## CsNaLiSb in P21/m
PET-MAD-S 1.6+D3(BJ) (machine-learned potential) results
conventional cell volume (Z = 2): 291.0 Å³

## PdNi<sub>3</sub> in R-3m
DFT-r2SCAN results
unit cell volume (hexagonal axes, 12 atoms): 142.1 Å³
volume per atom: 11.84 Å³

## Zn<sub>6</sub>In<sub>2</sub>N in Fm-3m
r2SCAN+SOC results
unit cell volume (36 atoms): 564.1 Å³
volume per atom: 15.67 Å³

## CdIn<sub>2</sub>Se<sub>4</sub> in R-3m
HSE06+D3 results
unit cell volume (hexagonal axes): 562.8 Å³
number of atoms in the cell: 21

## CsBiMoSe<sub>5</sub> in P2<sub>1</sub>
DFT-r2SCAN results
unit cell volume (Z = 4): 1020 Å³

## Zr4TiAg in P4/mmm
r2SCAN+SOC results
volume of the conventional unit cell (6 atoms): 127.3 Å³

## RuNb<sub>3</sub> in P2<sub>1</sub>/m
DFT-r2SCAN results
volume of the unit cell (Z = 2): 134.6 Å³

## Pb<sub>3</sub>Hf<sub>2</sub>TiO<sub>9</sub> in Pm
MACE-MPA-0+D3(BJ) (machine-learned potential) results
cell volume V: 208.1 Å³
number of atoms in the cell: 15

## Sc<sub>3</sub>ZrN<sub>4</sub> in Cmmm
DFT-r2SCAN results
unit cell volume (Z = 2): 184.4 Å³

## La8Bi4AsTe3 in R-3m
r2SCAN+rVV10 results
volume of the conventional unit cell (hexagonal axes, 48 atoms): 1654 Å³
volume per atom: 34.46 Å³

## YScAlN3 in Imm2
DFT-PBEsol results
unit cell volume: 137.3 Å³
number of formula units Z: 2

## Bi<sub>6</sub>Hf<sub>9</sub>Te<sub>16</sub> in P-1
r2SCAN+rVV10 results
cell volume V: 992.0 Å³
number of formula units Z: 1
volume per atom: 32.00 Å³

## MgHgSe<sub>2</sub> in Pm
PET-OMat-S+D3(BJ) (machine-learned potential) results
unit cell volume: 331.0 Å³
number of formula units Z: 3
volume per atom: 27.59 Å³

## AuCuPdSn in P3m1
DFT-PBEsol results
unit cell volume: 72.97 Å³
number of atoms in the cell: 4
volume per atom: 18.24 Å³

## Sc<sub>2</sub>Sb<sub>4</sub>O<sub>8</sub>BrCl in I4/mmm
SevenNet-l3i5 (machine-learned potential) results
unit cell volume: 497.2 Å³
number of formula units Z: 2

## K2NiF4-type Ca<sub>2</sub>SiO<sub>4</sub>
DFT-PBEsol results
unit cell volume (14 atoms): 147.3 Å³
volume per atom: 10.52 Å³

## MgMn<sub>2</sub>O<sub>8</sub> in P-3m1
r2SCAN+rVV10 results
volume of the conventional unit cell (Z = 1): 143.2 Å³

## AlSc2N3 in Immm
DFT (LDA) results
unit cell volume (12 atoms): 120.9 Å³
volume per atom: 10.07 Å³

## Ni<sub>6</sub>Pa<sub>2</sub>O<sub>11</sub> in I4/mmm
r2SCAN+U results
unit cell volume (38 atoms): 476.5 Å³
volume per atom: 12.54 Å³

## Ba<sub>2</sub>CuZnO<sub>4</sub> in P4/mmm
r2SCAN+U results
unit-cell volume (Z = 1): 140.2 Å³

## Zn<sub>2</sub>SnTe<sub>2</sub>Se<sub>2</sub> in P2
N12 results
conventional cell volume (7 atoms): 199.5 Å³

## SbSeOF7 in Cm
DFT-r2SCAN results
unit-cell volume (Z = 2): 317.4 Å³

## Tl<sub>2</sub>CeP<sub>2</sub>S<sub>7</sub> in P2<sub>1</sub>/c
vdW-DF2 results
unit-cell volume (48 atoms): 1386 Å³

## HfZrFe4Si2 in P4/mmm
DFT-PBEsol results
cell volume V: 100.0 Å³
number of formula units Z: 1
volume per atom: 12.50 Å³